Calculated properties

TlRu2O4(AsO4) [C2] by r2SCAN meta-GGA -> magnetic moment 0.00 μB per formula unit
VO [Pmmn] by r2SCAN+U -> magnetic moment 0.00 μB per formula unit
K3Co2BiO6 [C2/m] by r2SCAN meta-GGA (remark: not the ground state) -> total spin moment 6.0 μB per formula unit
SnGe4O9 [C2] by r2SCAN+rVV10 -> net magnetic moment 0.00 μB/formula unit
CaCu3Ni2W2O12 [Pn-3] by r2SCAN meta-GGA -> total spin moment 0.00 μB per formula unit
CuMg2Se6 [Pbca] by r2SCAN+rVV10 (remark: the magnetic order is undecided) -> magnetic moment 0.20 μB/formula unit
Li4CrNbW2O12 [P1] by r2SCAN+U -> magnetic moment per formula unit 0.00 μB
HfZrMoO6 [Cm] by r2SCAN meta-GGA (remark: another spin order may be lower) -> net magnetic moment 2.00 μB/formula unit